Compound & Symmetry & System & Theory & Remark & Result \\
\hline
MnIrZn₂ & I4/mmm, no. 139 & - & DFT-PBEsol & - & a-axis resistivity at 300 K 12 uOhm cm; ρ (I ∥ c) at 300 K 6.9 uOhm cm \\
Ag₃PSe₄ & Pmn2₁, no. 31 & - & DFT-r2SCAN & - & electronic part of the relative permittivity at the r²SCAN level 8.44 \\
trigonal BaSi2 & P-3m1 & - & DFT-r2SCAN & - & shear modulus 42 GPa; Young's modulus of elasticity 100 GPa \\
WCoB & Pnma, no. 62 & conduction electrons & r²SCAN + spin-orbit coupling & The undoped crystal's own electrons and holes change the coefficient by 10 μV/K or more up to 10²¹ per cm³ at 300 K, up to 10²¹ at 600 K and up to 10²¹ at 900 K, and the second set's often at heavier doping and lower temperature too. Those values hang on the overlap, and on giving electrons and holes the same relaxation time. r2SCAN can close a real gap. HSE06 gives these bands no gap & maximum PF/τ at 300 K 0.56 ×10¹⁰ W/(m K² s); maximum PF/τ at 600 K 2.5 ×10¹⁰ W/(m K² s); maximum PF/τ at 900 K 3.6 ×10¹⁰ W/(m K² s) \\
KAgB2Br8 & R-3 & - & r²SCAN+rVV10 & - & E_form -0.77 eV/atom \\
NdB₃O₆ (neodymium metaborate) & C2/c, no. 15 & O vacancy (V_O), site 8f at 0.11 0.11 0.71 & r²SCAN with HSE06 band edges & - & emission linewidth at 300 K for hole capture by the -1 charge state 1.01 eV \\
Fe₄Co₃ & I4/mmm, no. 139 & - & DFT-r2SCAN & - & plasma energy ħω_p 6.59 eV; RMS Fermi velocity 7.29 ×10⁵ m/s; λ × ρ0 10.6 ×10⁻¹⁶ Ω m²; lowest plasma frequency ωp 6.38 eV; maximum plasma energy ħω_p 6.69 eV; product of bulk resistivity and mean free path (ρ0λ) along the optimal axis 9.75 ×10⁻¹⁶ Ω m² \\
VO₂F (vanadium dioxyfluoride) & Cc, no. 9 & at 300 K & DFT-r2SCAN & - & cubic anharmonic force as a percentage of the harmonic force at classical thermal displacements 15; percent 4-phonon contribution to τ⁻¹ of heat-carrying phonons 10; off-diagonal contribution to lattice thermal conductivity in percent 10 \\
SrZn2F6 & P-31m & - & DFT-r2SCAN & - & bulk-to-shear modulus ratio 2.84; longitudinal wave speed cL 5.04 km s⁻¹; shear wave velocity 2.47 km s⁻¹; average acoustic velocity 2.77 km s⁻¹; ΘD 341 K; glass limit of κ_lat 0.95 W/(m·K) \\
Sr₃Au₃Al₂ & Cmcm, no. 63 & - & DFT-r2SCAN & - & E_form -0.69 eV/atom \\
BaCuTe2Se4 & I-42m & - & r²SCAN+rVV10 & - & ħω_p (intraband, unscreened) 3.86 eV; unscreened plasma energy (minimum over polarisation directions) 1.33 eV; energy of the lowest plasmon mode 14.42 eV; plasmonic figure of merit −ε′/ε″ at 633 nm 0.02; solar energy absorption of an opaque layer 54 %; luminous transmittance T_lum for a 10 nm thin film 55 % \\
Rb2Ce2ZrSe6 & C2/m & - & r²SCAN+rVV10 shifted to the HSE06 gap & - & theoretical absorption edge offset above Eg 0.31 eV; direct optical absorption onset E_onset at 10 μm⁻¹ 4.63 eV; direct absorption coefficient at 589 nm 0.00 per μm; ideal solar conversion efficiency of a 0.5 micron thick PV cell without phonon-assisted absorption 4.6 % \\
Fd-3m LaPt2(110) on F-43m AlP(110) & - & - & r²SCAN+rVV10 & this method failed a lab check: work of separation & interface separation energy 2.06 J m⁻² \\
FrPaB₂O₆ & Pmn2₁, no. 31 & - & DFT-r2SCAN & - & theoretical bandgap energy 3.60 eV \\
KSbBrF3 & P-1 & - & DFT-r2SCAN & - & Vzz at the K nucleus -0.98 ×10²¹ V/m²; electric field gradient asymmetry η at the potassium nucleus 0.14; absolute value of the nuclear quadrupole coupling constant of potassium 1.43 MHz; highest nuclear quadrupole resonance frequency of potassium 0.718 MHz; Vzz at the Sb nucleus -29.9 ×10²¹ V/m²; electric field gradient asymmetry η at the antimony nucleus 0.33 \\
WMo₈ & I4/mmm, no. 139 & neutral Mo vacancy (V_Mo) (next to 6 Mo and 2 W), 27-atom cell, W-rich & DFT (LDA) & doubtful: it includes the strain energy of another functional's geometry & E_f 3.52 eV \\
beta-LaYbS₃ & - & - & DFT-r2SCAN & - & E_form -2.29 eV/atom \\
SrSO₂ & Aea2, no. 41 & - & DFT-r2SCAN & - & E_form -2.07 eV/atom \\
Li4RhH4 & I4/m & - & DFT-r2SCAN & - & Vzz at the H nucleus 0.71 ×10²¹ V/m²; electric field gradient asymmetry η at the hydrogen nucleus 0.23; absolute value of the nuclear quadrupole coupling constant of hydrogen 0.049 MHz; highest nuclear quadrupole resonance frequency of hydrogen 0.040 MHz \\
LaNbNi₂Sn₂ & Pmn2₁, no. 31 & - & DFT-r2SCAN & - & distance to the convex hull 52 meV atom⁻¹; cohesive energy 4.85 eV/atom; ρ 7.76 g/cc; formation energy with SOC -0.488 eV/atom \\
FrGaSSe & P-1, no. 2 & - & DFT-PBEsol & - & E_form -0.99 eV/atom \\
Hf₃TaC & Pm-3m, no. 221 & - & WC & - & mean density of states in a window of roughly ±0.2 eV centred on EF 0.934 states/eV per atom \\
BaAuTeF & P4/nmm, no. 129 & conduction electrons & r²SCAN + spin-orbit coupling & The undoped crystal's own electrons and holes change the coefficient by 10 μV/K or more up to 10¹⁸ per cm³ at 900 K, and the second set's often at heavier doping and lower temperature too. Those values hang on the gap, and on giving electrons and holes the same relaxation time. r2SCAN usually makes a gap too narrow. HSE06 gives these bands a gap of 1.33 eV & thermoelectric power at 600 K and a carrier density of 1e+18 cm⁻³ -523 μV/K; thermoelectric power at 600 K and a carrier density of 1e+19 cm⁻³ -327 μV/K; thermoelectric power at 600 K and a carrier density of 1e+20 cm⁻³ -142 μV/K; thermoelectric power at 600 K and a carrier density of 1e+21 cm⁻³ -42 μV/K \\
Sr₄CaO₅(310) surface & I4/m, no. 87 & top layer Sr₄CaO₅, then Sr₄CaO₅ & DFT-r2SCAN & - & energy of occupied surface states above the valence band maximum 0.24 eV; unoccupied surface-state position below the conduction band edge 0.61 eV; half the trace of the surface stress tensor (tensile positive) 1.8 N/m \\
LaNiGa7 & Cmcm & (021) surface, no spin & DFT-r2SCAN & - & vacuum work function 3.54 eV \\
CsK3H4 & I4/mmm & - & r²SCAN+rVV10 & - & conduction-band density-of-states effective mass 0.87 m_0; electron effective density of states (Nc) at 300 K 2e+19 per cm³; E_CB2 − E_CB1 0.43 eV; hole effective mass mp* 1.2 m_0; m*_DOS,h 1.8 m_0; effective density of states at the valence band edge at 300 K 5.9e+19 per cm³ \\
Y₂CSe & P6₃/mmc, no. 194 & - & DFT-HSE06 & - & average volume per atom 20.2 Å³/atom \\
amorphous O₆₀Al₄₀ & - & Cl-on-O substitution (Cl_O), mean over sites, Fermi level at the valence band's top, against Cl2 molecules and O2 molecules & DFT-r2SCAN & the same calculation in HSE06 failed its lab check; a learned potential made the glass & ΔEf (charge state +1) 1.32 eV; ΔEf (charge state 0) 5.50 eV; ΔEf (charge state -1) 9.21 eV \\
CsFeI₄ (cesium tetraiodoferrate(III)) & Ccce, no. 68 & - & r²SCAN+U+rVV10 & - & E_form -0.77 eV/atom \\
CdZnSe₂ & Cm, no. 8 & Se antisite on the Cd site (Se_Cd), site 2a at 0 0 0 & r²SCAN+rVV10 with HSE06 band edges & - & trap level Et − Ev (−2/−1) 1.68 eV; trap depth Ec − Et (−2/−1) 0.17 eV \\
V₂Ni₉Cu & P4/mmm, no. 123 & - & DFT-r2SCAN & - & magnon bandwidth W 60 meV \\
C₁₄H₉Cl₂N₃O₃S & P-1, no. 2 & - & DFT-HSE06 & - & theoretical bandgap energy 2.49 eV \\